Computed values

* Cu3Te2 (space group No. 99): r2SCAN atomic volume 20 A^3/atom
* TiO (space group P-62m): r2SCAN density ρ 5.17 g/cm3, formation energy ΔEcp relative to the most competing phases -71 meV atom⁻¹, cohesive energy per atom 6.57 eV atom⁻¹, density of states at the Fermi energy 0.09 per eV per atom; vs experiment: TiO (NaCl structure, Fm-3m): density = 4.93 g/cm³ (about 16% of lattice sites vacant); TiO (phase not stated): cohesive energy = 1238.8 kJ/mol (atomisation enthalpy at 298 K)